First-principles data

PBEsol+DMFT at 600 K with a fixed double counting, paramagnetic gives TcMn₄Os₅ (P4/mmm) (double counting: fixed, kelvin: 600) a DMFT bandgap Eg in the PM phase of 0.0 eV, a m*/m_band (DMFT) of 1.92, a γ per formula unit (DMFT) of 62.5 mJ/(mol K²), a largest long-lived local moment of the paramagnet along a single axis from dynamical mean-field theory of 1.08 μB and a largest DMFT instantaneous local moment m_inst along the spin quantisation axis of 2.29 μB.

PBEsol+DMFT at 600 K with J = 0.4 eV and a fixed double counting, paramagnetic predicts that NbFeB2 (Pnma) (j: 0.4, double counting: fixed, bands: pbesol, kelvin: 600) has a DMFT bandgap Eg in the PM phase of 0.0 eV, a m*/m_band (DMFT) of 1.54, a γ per formula unit (DMFT) of 13.9 mJ/(mol K²), a largest long-lived local moment of the paramagnet along a single axis from dynamical mean-field theory of 0.45 μB and a largest DMFT instantaneous local moment m_inst along the spin quantisation axis of 1.67 μB.

PBEsol+DMFT at 600 K with a fixed double counting, paramagnetic predicts that Nb₃Mn (Pm-3n) (double counting: fixed, bands: pbesol, kelvin: 600) has a DMFT bandgap Eg in the PM phase of 0.0 eV, a m*/m_band (DMFT) of 1.87, a γ per formula unit (DMFT) of 20.0 mJ/(mol K²), a long-lived local magnetic moment (DMFT) of 1.51 μB and a DMFT instantaneous local magnetic moment of 2.6 μB.

PBEsol+DMFT at 600 K with a fixed double counting, paramagnetic gives Ti₆Mn₆Co₃Ga₂Si (P-3m1) (double counting: fixed, bands: pbesol, kelvin: 600) a DMFT bandgap Eg in the PM phase of 0.0 eV, a m*/m_band (DMFT) of 1.69, a γ per formula unit (DMFT) of 100.4 mJ/(mol K²), a largest long-lived local moment of the paramagnet along a single axis from dynamical mean-field theory of 0.83 μB and a largest DMFT instantaneous local moment m_inst along the spin quantisation axis of 2.20 μB.

PBEsol+DMFT at 600 K with a fixed double counting, paramagnetic predicts that CaCo₃C (Pm-3m) (double counting: fixed, bands: pbesol, kelvin: 600) has a DMFT bandgap Eg in the PM phase of 0.0 eV, a m*/m_band (DMFT) of 2.09, a γ per formula unit (DMFT) of 28.8 mJ/(mol K²), a largest long-lived local moment of the paramagnet along a single axis from dynamical mean-field theory of 0.43 μB and a largest DMFT instantaneous local moment m_inst along the spin quantisation axis of 1.44 μB.

PBEsol+DMFT at 600 K, paramagnetic predicts that Li6OsN4 (P42/nmc) (double counting: following, bands: pbesol, kelvin: 600) has a DMFT bandgap Eg in the PM phase of 0.0 eV, a m*/m_band (DMFT) of 1.16, a γ per formula unit (DMFT) of 6.5 mJ/(mol K²), a largest long-lived local moment of the paramagnet along a single axis from dynamical mean-field theory of 0.29 μB and a largest DMFT instantaneous local moment m_inst along the spin quantisation axis of 1.604 μB.

r²SCAN+DMFT at 600 K with a fixed double counting, paramagnetic gives Y₄Co₄Ga (C2/m) a DMFT bandgap Eg in the PM phase of 0.0 eV, a m*/m_band (DMFT) of 1.39, a γ per formula unit (DMFT) of 34.2 mJ/(mol K²), a largest DMFT instantaneous local moment m_inst along the spin quantisation axis of 1.44 μB and a largest long-lived local moment of the paramagnet along a single axis from dynamical mean-field theory of 0.35 μB.

r²SCAN+DMFT at 600 K with a fixed double counting, paramagnetic gives Cr₃AlC₂ (P6₃/mmc) a DMFT bandgap Eg in the PM phase of 0.0 eV, a DMFT instantaneous local magnetic moment of 2.026 μB and a long-lived local magnetic moment (DMFT) of 0.64 μB.

r²SCAN+DMFT at 600 K with a fixed double counting, paramagnetic predicts that B2 HfCo (double counting: fixed, kelvin: 600) has a DMFT bandgap Eg in the PM phase of 0.0 eV.

r²SCAN+DMFT at 600 K with a fixed double counting, paramagnetic predicts that WMo₃ (Fm-3m) has a DMFT bandgap Eg in the PM phase of 0.0 eV, a m*/m_band (DMFT) of 1.07, a largest DMFT instantaneous local moment m_inst along the spin quantisation axis of 1.73 μB and a largest long-lived local moment of the paramagnet along a single axis from dynamical mean-field theory of 0.07 μB.

PBEsol+DMFT at 600 K with a fixed double counting, paramagnetic gives Fe₁₀GaB₃ (Fm-3m) a DMFT bandgap Eg in the PM phase of 0.0 eV, a m*/m_band (DMFT) of 2.92, a γ per formula unit (DMFT) of 305.6 mJ/(mol K²), a largest DMFT instantaneous local moment m_inst along the spin quantisation axis of 2.19 μB and a largest long-lived local moment of the paramagnet along a single axis from dynamical mean-field theory of 1.38 μB.

PBEsol+DMFT at 600 K with a fixed double counting, paramagnetic gives Sc₂VN₃ (C2/m) (double counting: fixed, bands: pbesol, kelvin: 600) a DMFT bandgap Eg in the PM phase of 0.0 eV, a m*/m_band (DMFT) of 1.95, a γ per formula unit (DMFT) of 14.2 mJ/(mol K²), a largest long-lived local moment of the paramagnet along a single axis from dynamical mean-field theory of 0.82 μB and a largest DMFT instantaneous local moment m_inst along the spin quantisation axis of 1.89 μB.

r²SCAN+DMFT at 600 K with a fixed double counting, paramagnetic gives CoPd₅Si₂ (P2₁/m) (double counting: fixed, bands: r2scan, kelvin: 600) a DMFT bandgap Eg in the PM phase of 0.0 eV, a largest long-lived local moment of the paramagnet along a single axis from dynamical mean-field theory of 0.87 μB and a largest DMFT instantaneous local moment m_inst along the spin quantisation axis of 1.54 μB.

PBEsol+DMFT at 600 K with a fixed double counting, paramagnetic predicts that TiNbB₂ (Amm2) has a DMFT bandgap Eg in the PM phase of 0.0 eV, a m*/m_band (DMFT) of 1.10, a γ per formula unit (DMFT) of 4.5 mJ/(mol K²), a largest DMFT instantaneous local moment m_inst along the spin quantisation axis of 1.70 μB and a largest long-lived local moment of the paramagnet along a single axis from dynamical mean-field theory of 0.10 μB.

r²SCAN+DMFT at 600 K with a fixed double counting, paramagnetic gives Y₁₃Co₂ (P-1) a DMFT bandgap Eg in the PM phase of 0.0 eV, a m*/m_band (DMFT) of 1.02, a γ per formula unit (DMFT) of 56.3 mJ/(mol K²), a largest DMFT instantaneous local moment m_inst along the spin quantisation axis of 1.36 μB and a largest long-lived local moment of the paramagnet along a single axis from dynamical mean-field theory of 0.09 μB.

r²SCAN+DMFT at 300 K with a fixed double counting, paramagnetic predicts that CrB₂ (P6₃/mmc) (double counting: fixed, bands: r2scan, kelvin: 300) has a DMFT bandgap Eg in the PM phase of 0.0 eV, a largest long-lived local moment of the paramagnet along a single axis from dynamical mean-field theory of 0.49 μB and a largest DMFT instantaneous local moment m_inst along the spin quantisation axis of 2.04 μB. In experiments on CrB2 (P6/mmm), the band gap is 0 eV (a metal, no gap).

PBEsol+DMFT at 600 K with a fixed double counting, paramagnetic gives Co₃Ga₂Sn₂ (Immm) a DMFT bandgap Eg in the PM phase of 0.0 eV, a m*/m_band (DMFT) of 1.56, a γ per formula unit (DMFT) of 22.3 mJ/(mol K²), a DMFT instantaneous local magnetic moment of 1.375 μB and a long-lived local magnetic moment (DMFT) of 0.29 μB.

r²SCAN+DMFT at 600 K with a fixed double counting, paramagnetic gives VPdAu₃ (Cm) (double counting: fixed, bands: r2scan, kelvin: 600) a DMFT bandgap Eg in the PM phase of 0.0 eV, a largest long-lived local moment of the paramagnet along a single axis from dynamical mean-field theory of 2.10 μB and a largest DMFT instantaneous local moment m_inst along the spin quantisation axis of 2.67 μB.

PBEsol+DMFT at 600 K with a fixed double counting, paramagnetic predicts that Ti₂Sn (P6₃/mmc) (double counting: fixed, bands: pbesol, kelvin: 600) has a DMFT bandgap Eg in the PM phase of 0.0 eV, a largest long-lived local moment of the paramagnet along a single axis from dynamical mean-field theory of 0.25 μB and a largest DMFT instantaneous local moment m_inst along the spin quantisation axis of 1.70 μB.

r²SCAN+DMFT at 600 K with a fixed double counting, paramagnetic gives CoRu₇ (P-6m2) a DMFT bandgap Eg in the PM phase of 0.0 eV, a m*/m_band (DMFT) of 1.21, a γ per formula unit (DMFT) of 22.9 mJ/(mol K²), a largest DMFT instantaneous local moment m_inst along the spin quantisation axis of 1.57 μB and a largest long-lived local moment of the paramagnet along a single axis from dynamical mean-field theory of 0.20 μB.

PBEsol+DMFT at 600 K with a fixed double counting, paramagnetic gives Mn6Ni16P7 (Fm-3m) a DMFT bandgap Eg in the PM phase of 0.0 eV, a largest DMFT instantaneous local moment m_inst along the spin quantisation axis of 3.78 μB and a largest long-lived local moment of the paramagnet along a single axis from dynamical mean-field theory of 3.65 μB.